formula; space group; method; magnitude of the Ga quadrupole coupling constant [MHz]; highest-frequency Ga NQR line [MHz]
HoTi2Ga4; I4/mmm; r²SCAN; 27.1; 13.9